DFT results

[the study of a defect in DD-RSH-CAM (with r2SCAN+rVV10's lattice and size correction)] AcSBr (P21/c), S vacancy: E_A − E_VBM of the defect (DD-RSH-CAM) = 4.70 eV, DD-RSH-CAM depth of the defect's deepest level from the nearer band edge = 2.21 eV, E_C − E_D of the anion vacancy (DD-RSH-CAM) = 1.51 eV